{"compound": "Nb2NiAs", "space_group": "P2_1/m", "system": "(010) face, 3.6 Å film", "method": "PBEsol+DMFT", "Sommerfeld constant [mJ/(mol K²)]": 11.188}
{"compound": "Sr2GdMoO6", "space_group": "P2_1/c", "method": "r2SCAN+U", "constant-volume heat capacity at 50 K [J/(mol K)]": 43, "constant-volume heat capacity at 100 K [J/(mol K)]": 104, "constant-volume heat capacity at 200 K [J/(mol K)]": 175, "constant-volume heat capacity at 298 K [J/(mol K)]": 206, "constant-volume heat capacity at 600 K [J/(mol K)]": 237, "constant-volume heat capacity at 1000 K [J/(mol K)]": 245}
{"compound": "LaIrCo2", "space_group": "R-3m", "system": "on the lattice of LaFeCo2", "method": "PBEsol+DMFT", "Sommerfeld constant [mJ/(mol K²)]": 62.16}
{"compound": "NiCr11S16", "space_group": "P-1", "method": "r²SCAN", "energy above the ground-state hull [meV per atom]": 12, "E_coh [eV per atom]": 4.21, "DOS at EF [per eV per atom]": 0.21, "band-structure Sommerfeld coefficient γ_band [mJ/(mol K²)]": 14.0, "mass per unit volume [g/cm3]": 4.04}